{"compound": "monoclinic PdAgAu", "space_group": "C2/m", "method": "DFT (r2SCAN)", "Pd 4d partial density of states at the Fermi level per eV per Pd atom": 0.39, "Ag 4d partial density of states at the Fermi level per eV per Ag atom": 0.036, "Au 5d partial density of states at the Fermi level per eV per Au atom": 0.080}
{"compound": "orthorhombic Ba2SiO4", "space_group": "Pnma", "system": "N on O's site, site 4c at 0.49 0.25 0.58", "method": "r2SCAN with HSE06 band edges", "300 K emission peak width (FWHM) for capture of a CBM electron by the 0 charge state [eV]": 0.70}